Calculated properties

We ran RPA+ on r²SCAN's orbitals on migration of the copper interstitial in orthorhombic Si2N2O (+1 charge state) (remark: this method missed its lab check) and found that its migration barrier along [0 0 1] is 0.30 eV.
When migration of the lanthanum vacancy in La3RhPd2Sn3 [P-62m, no. 189] (path: the easiest) is calculated with r²SCAN on a learned potential's paths, the migration energy barrier is 1.84 eV.
When migration of the aluminum interstitial in ordered In0.875Al0.125P [F-43m, no. 216] (ion charge: 3, path: the easiest) is calculated with r²SCAN+rVV10 on a learned potential's paths, the migration energy barrier is 1.49 eV.
When O migration by the vacancy mechanism in Ruddlesden-Popper Ba2SnO4 [I4/mmm] (charge: -2, path: the easiest) is calculated with HSE06 on a learned potential's paths, the migration energy barrier is 0.50 eV.
We ran HSE06 on migration of the indium interstitial in polar orthorhombic HfO2 (+1 charge state) (remark: this method missed its lab check) and found that its migration barrier along [0 0 1] is 1.36 eV.
When migration of the aluminum interstitial in zinc-blende ZnSe (+3 charge state) is calculated with RPA+ on HSE06's orbitals (remark: In r2SCAN a form with the displaced host atom further from the guest, or the host further rearranged, lies up to 0.2 eV below the lowest compact form; this method missed its lab check), the E_mig for diffusion in three dimensions is 1.65 eV.
We ran HSE06 on migration of the nickel interstitial in diamond-cubic C (neutral) and found that its barrier to long-range migration in three dimensions is 0.49 eV.
We ran HSE06 on a learned potential's paths on migration of the fluorine interstitial in strontium fluorapatite (Sr5(PO4)3F) (ion charge: -1, path: the easiest) and found that its migration energy barrier is 0.01 eV.
We ran HSE06 on migration of the tungsten interstitial in bixbyite Sc2O3 (+2 charge state, unpaired electrons: 2) and found that its barrier to long-range migration in three dimensions is 2.79 eV.
When migration of the zinc vacancy in Zr3Zn3C [Fd-3m, no. 227] (path: the easiest) is calculated with r²SCAN on a learned potential's paths, the migration energy barrier is 0.85 eV.
We ran RPA+ on r²SCAN's orbitals on migration of the cobalt interstitial in diamond-cubic Ge (+1 charge state, unpaired electrons: 2) (remark: The search reached its limit of time before it had tried every likely hop, so a lower path is likelier than usual) and found that its E_mig for diffusion in three dimensions is 0.35 eV.
We ran CCSD(T) embedded in RPA+ on Na migration by the interstitial mechanism in GaN (wurtzite, charge +1) (remark: this method missed its lab check) and found that its migration barrier along [0 0 1] is 2.58 eV.